crystal  symmetry  theory  bulk modulus [GPa]
orthorhombic Ba$_{3}$Pd$_{2}$Al$_{9}$  Immm, no. 71  r2SCAN  54
IrSF  R3m  r²SCAN+rVV10  61
Fe3Al2Si4  Cmcm  r2SCAN  191
orthorhombic TiCo$_{6}$Pt$_{5}$  Cmmm, no. 65  SevenNet-l3i5 (machine-learned potential)  213
rhombohedral MnZr(BO$_{3}$)$_{2}$  R$\bar{3}$, no. 148  r²SCAN+U  146
tetragonal CaYS$_{2}$  P4/mmm, no. 123  PET-MAD-S 1.6 (machine-learned potential)  75
CaRhIn6  P4/mmm  r2SCAN  60
monoclinic BaAg$_{8}$S$_{5}$  P2$_{1}$/m, no. 11  r2SCAN  52
hexagonal ScZnAl  P$\bar{6}$m2, no. 187  r2SCAN  88
tetragonal TaPd$_{6}$Zn  P4/mmm, no. 123  r2SCAN  191
trigonal Mg$_{3}$Pt$_{2}$ZnSi$_{2}$  P3m1, no. 156  PBEsol  114
K3RbAu2Sb2  Pm  MACE-MPA-0 (machine-learned potential)  20
rhombohedral Cd$_{3}$ClF$_{5}$  R$\bar{3}$m, no. 166  r²SCAN+rVV10  55
Pt7Ga  Fm-3m  r2SCAN  255
cubic WRu$_{2}$Zn  Fm$\bar{3}$m, no. 225  r2SCAN  282
inverse Heusler Fe2CoSi  F-43m  r2SCAN  216
tetragonal Ti$_{4}$IrZn  P4/mmm, no. 123  r2SCAN  151
hexagonal ZrTaAlC  P6$_{3}$mc, no. 186  r2SCAN  168
tetragonal MgLu$_{2}$Al$_{7}$  P$\bar{4}$m2, no. 115  PET-OMat-S (machine-learned potential)  64
monoclinic Ca$_{3}$Mg$_{2}$Cu$_{4}$  C2/m, no. 12  r2SCAN  45
hexagonal GaAlCo6Si4  P6/mmm  PBEsol  191
ThBC  P4122  r²SCAN+rVV10  138
rhombohedral Cd$_{2}$Mg$_{5}$O$_{7}$  R3m, no. 160  r2SCAN  116
tetragonal Ba$_{2}$LaAc$_{2}$AsS$_{4}$  I4/mmm, no. 139  r2SCAN  61